Q: What does HSE06 + SOC give for Hg0.3125Zn0.125Mg0.5625S/Zn0.6875Cd0.3125Se on GaAs(001)?
A: The electron barrier from Hg0.3125Zn0.125Mg0.5625S into Zn0.6875Cd0.3125Se is 0.161 eV, the hole barrier from Hg0.3125Zn0.125Mg0.5625S into Zn0.6875Cd0.3125Se is -0.809 eV, the calculated Eg(Hg0.3125Zn0.125Mg0.5625S) is 2.54 eV and the calculated Eg(Zn0.6875Cd0.3125Se) is 1.89 eV.

Task: estimate the r2SCAN shifted to the HSE06 gap result for AmZrF6 (Cmme).
Answer: calculated absorption onset relative to the band gap 0.03 eV, photon energy at which the direct absorption coefficient reaches 10 μm⁻¹ 2.28 eV, α_direct at λ = 589 nm 0.00 per μm and ideal solar cell efficiency for a 0.5 μm thick absorber with direct absorption only 18.8 %